{"formula": "CeNiAl4", "sg": "Cmcm", "xc": "r²SCAN", "density [g/cc]": 4.80, "ΔE vs. competing phases [meV atom⁻¹]": 1, "cohesive energy [eV atom⁻¹]": 4.39, "DOS at E_F [per eV per atom]": 0.53}